Computed values

GeSi3C4 [P-4m2], +3% uniaxial strain along [001] | PBEsol | lowest ω<sub>opt</sub>(Γ) (< 0 if imaginary): 201.3 1/cm | direction-averaged optical dielectric constant: 7.365 | long-wavelength index of refraction (isotropic average): 2.714
ordered Hg<sub>0.2</sub>Zn<sub>0.8</sub>S<sub>0.2</sub>Se<sub>0.8</sub> [R3m], +1% biaxial strain in the (10-10) plane, other dimensions held | Stillinger-Weber (force field) | lowest ω<sub>opt</sub>(Γ) (< 0 if imaginary): 37.44 1/cm
ordered Zn<sub>0.25</sub>Cd<sub>0.75</sub>S<sub>0.25</sub>Se<sub>0.5</sub>Te<sub>0.25</sub> [Cm], +1% uniaxial strain along [010] | HSE06 | lowest ω<sub>opt</sub>(Γ) (< 0 if imaginary): 35.90 1/cm
CuInSi<sub>2</sub>O<sub>6</sub> [R32] | SevenNet-0 (machine-learned potential) | lowest ω<sub>opt</sub>(Γ) (< 0 if imaginary): 27.68 1/cm